First-principles data

- GaHO2 (space group #205): MACE-MPA-0 (machine-learned potential) volume of the unit cell (16 atoms) 123.5 Å³
- CuGeNi (space group #194): r2SCAN unit-cell volume 72.72 Å³, number of formula units Z 2
- Ag4Cu2GaSn (space group #38): r2SCAN+rVV10 volume of the conventional unit cell 257.4 Å³, number of formula units Z 2
- ordered Mg2Ge0.5Si0.5O4 (space group #82): PBE unit cell volume 338.7 Å³, number of atoms in the cell 28
- ordered Cs0.5Li0.5NbO3 (space group #146): LDA (remark: doubtful: this method may have relaxed the cell to another structure than the given one) unit cell volume (hexagonal axes, 30 atoms) 489.7 Å³
- NiRuSi3Ti (space group #6): HSE06 volume of the unit cell 155.3 Å³, number of atoms in the cell 12
- Sc4Rh2CuIn (space group R-3m): r2SCAN unit-cell volume (hexagonal axes) 433.7 Å³, number of atoms in the cell 24, volume per atom 18.07 Å³
- Cu14NiSn (space group #38): r2SCAN volume of the conventional unit cell 383.7 Å³, number of formula units Z 2
- S4ScY3 (space group #221): r2SCAN cell volume 162.7 Å³, number of atoms in the cell 8
- LaO3Sc (space group #156): SevenNet-l3i5 (machine-learned potential) cell volume V 71.22 Å³, number of formula units Z 1
- Au4InMg2Zn (space group #166): r2SCAN unit cell volume (hexagonal axes, Z = 3) 421.4 Å³
- Mg2Cd3ZnO6 (space group C2): BLYP volume of the unit cell 433.6 Å³, number of atoms in the cell 24
- PrCoSi (space group P4/nmm): r2SCAN unit cell volume 117.0 Å³, number of formula units Z 2
- CaCo4O8 (space group R-3m): PBE volume of the unit cell (hexagonal axes) 457.0 Å³, number of atoms in the cell 39
- ZnZrF6 (space group R-3): HSE06 volume of the conventional unit cell (hexagonal axes) 394.0 Å³, number of formula units Z 3
- TaNbN2 (space group Pm): PBE unit cell volume 131.3 Å³, number of atoms in the cell 12, volume per atom 10.94 Å³
- ZrNiAl-type AlGdPd: MACE-MPA-0 (machine-learned potential) cell volume V 186.6 Å³, number of atoms in the cell 9
- Se3Ta2 (space group #11): HISS volume of the unit cell (10 atoms) 199.3 Å³
- AgCaGaPd (space group #160): PBEsol unit cell volume (hexagonal axes, Z = 3) 244.0 Å³, volume per atom 20.34 Å³
- NbO8TiW2 (space group #35): r2SCAN unit cell volume (Z = 2) 267.2 Å³
- C54 TiSi2 (space group Fddd): PET-OMat-S (machine-learned potential) unit cell volume (24 atoms) 339.5 Å³
- SrCaLa2Ag2Te6 (space group Pm): MACE-MPA-0 (machine-learned potential) cell volume 398.9 Å³, number of atoms in the cell 12
- thortveitite-type As2Mg2O7: CHGNet 0.3.0 (machine-learned potential) unit cell volume (Z = 2) 271.2 Å³
- NbVC2 (space group R-3m): PBE unit cell volume (hexagonal axes) 122.1 Å³, number of formula units Z 3